Computed values

At the Boltzmann equation in r²SCAN level, orthorhombic Ba$_3$NbAs$_3$O in Pnma, orthorhombic shows a Wigner coherence term as a fraction of the total lattice thermal conductivity at room temperature (r2SCAN, Boltzmann transport) of 6.77 %, a κ$_L$ anisotropy (max/min) at room temperature from the r²SCAN phonon BTE of 1.90, a minimum over directions of the r2SCAN lattice thermal conductivity (LTC) at room temperature of 1.31 W/(m·K), a mean relative phonon linewidth at room temperature (BTE, r2SCAN) of 1.39 % and a lattice thermal conductivity (κ$_{xx}$ + κ$_{yy}$ + κ$_{zz}$)/3 at room temperature (r2SCAN, BTE) of 1.91 W/(m·K). According to HSE06+SOC, conduction-band electrons in tetragonal MgGeSb$_2$ in I$\bar{4}$2d, tetragonal has a S at carrier concentration 1e+18 cm⁻³ and T = 300 K of -411 uV/K, a S at carrier concentration 1e+19 cm⁻³ and T = 300 K of -239 uV/K, a S at carrier concentration 1e+20 cm⁻³ and T = 300 K of -128 uV/K and a S at carrier concentration 1e+21 cm⁻³ and T = 300 K of -46 uV/K. According to r2SCAN, orthorhombic TaRu$_2$ in Pnma, orthorhombic has a volumetric mass density of 14.11 g/cc, a decomposition energy ΔE$_d$ (compound minus competing phases) of 41 meV per atom, an E$_{coh}$ of 7.17 eV/atom and a total DOS at the Fermi energy of 0.62 per eV per atom. According to r2SCAN, orthorhombic Sr$_2$CuGeSi$_2$ in Fmmm, orthorhombic (remark: metallic, and in good metals electrons carry most of the heat) has a carrier thermal conductivity at room temperature according to the Wiedemann–Franz law of 16 W/(m·K), a Pugh's ratio B/G of 1.24, a speed of longitudinal sound waves of 5.47 km s⁻¹, a S-wave velocity V$_S$ of 3.41 km s⁻¹, an average acoustic velocity of 3.76 km s⁻¹, a Debye characteristic temperature of 393 K and a minimal lattice thermal conductivity (k$_{min}$) of 0.85 W/(m·K). According to r²SCAN+rVV10, C7H14Cl2N4O2Zn in P-1 has a bulk modulus of 12 GPa. At the r2SCAN level, monoclinic Ba$_6$Pt$_3$Au in P2$_1$/m, monoclinic shows an electronic DOS at the Fermi energy of 0.61 per eV per atom. At the r2SCAN level, perovskite CaMnO$_3$ (100) in Pnma, orthorhombic shows a γ$_{surf}$ of 1.36 J/m2. According to r2SCAN, monoclinic V$_2$Mo$_2$Al in C2/m, monoclinic has an ω$_p$ of 2.39 eV, a root mean square (RMS) electron velocity on the Fermi surface of 1.82 ×10⁵ m/s, an interconnect figure of merit ρλ of 17.2 ×10⁻¹⁶ Ω m², a lowest Drude plasma frequency of 2.15 eV, a maximum plasma frequency of 2.51 eV and a product of resistivity and electron mean free path along the most favourable axis of 15.7 ×10⁻¹⁶ Ω m².